First-principles data

We ran r²SCAN on Mg3Rh4Zn (#166) and found that its lightness in the CIE L*a*b* color space is 76, its redness (a*) is 3, its colour coordinate b* is 0.00 and its CIELAB chroma C* is 3.
We ran r²SCAN on Na3Cr3USe8 (R-3m) and found that its VB effective density of states at 300 K is 2.6e+20 cm⁻³, its energy offset ΔE to the next same-spin valence band is 0.00 eV and its absolute energy difference between the majority- and minority-spin VBMs is 0.83 eV.
When NbMn6Ge6 (#191) is calculated with r²SCAN, the minimum manganese–germanium bond distance d_min is 2.51 angstrom and the minimum niobium–germanium bond distance d_min is 2.66 angstrom.
We ran r²SCAN on YAgO2 (#166) and found that its hole effective mass in the ab plane is 1.3 m_e and its effective hole mass along the crystallographic c axis is 2.5 m_e.